Computed values

When the (110) surface of Cu2ZnSnSeS3 (space group P1) is calculated with r2SCAN meta-GGA (remark: may be polar), the specific surface energy is 0.49 J/m2.
We ran GGA-PBEsol on the (110) TaNiGa surface (space group #107) (12.1 Å slab) and found that its specific surface energy is 2.07 J/m2.
When the (010) Cd4SeS3 surface (space group #31) is calculated with r2SCAN+rVV10, the specific surface energy is 0.50 J/m2.
We ran r2SCAN meta-GGA on the (111) KNaSmNbO5 surface (space group #129) and found that its specific surface energy is 0.71 J/m2.
We ran r2SCAN+rVV10 on the (100) eta-Nb3Fe3N surface (space group #227) and found that its specific surface energy is 3.22 J/m2.
We ran r2SCAN meta-GGA on the (110) BaZnGe3 surface (space group #107) and found that its specific surface energy is 0.65 J/m2.
We ran r2SCAN+U on the (010) surface of NH4NaMnP2O7·3H2O (space group Cc) (ending in H over 2 H) and found that its specific surface energy is 0.32 J/m2.
When the (010) strontium tungstate surface (space group #36) (14.5 Å slab) is calculated with mBEEF (remark: doubtful: it includes the strain energy of another functional's geometry), the specific surface energy is 0.37 J/m2.
When the (010) Y3GeTe2 surface (space group #71) is calculated with r2SCAN+rVV10, the specific surface energy is 0.70 J/m2.
We ran r2SCAN meta-GGA on the (001) silver tetrachloroaluminate surface (space group #82) and found that its specific surface energy is 0.13 J/m2.
We ran r2SCAN meta-GGA on the (112) Cs6O surface (space group #139) and found that its specific surface energy is 0.06 J/m2.
We ran r2SCAN meta-GGA on the (001) ZrCr2 surface (space group #141) and found that its specific surface energy is 1.99 J/m2.
When the (10-1) Sr3CaB8O16 surface (space group #3) is calculated with r2SCAN meta-GGA, the specific surface energy is 0.64 J/m2.
We ran r2SCAN+U on the (110) surface of FeSiO3 (space group C2/c) (ending in O over Fe) and found that its specific surface energy is 0.81 J/m2.
We ran PET-MAD-S 1.6 (machine-learned potential) on the (10-10) Mo2Zn surface (space group #164) (11.5 Å slab) and found that its specific surface energy is 3.13 J/m2.
When the (110) surface of Ti4FePd3 (space group P4/mmm) (4.0 Å film) is calculated with DFT-LDA (remark: doubtful: it includes the strain energy of another functional's geometry), the specific surface energy is 2.34 J/m2.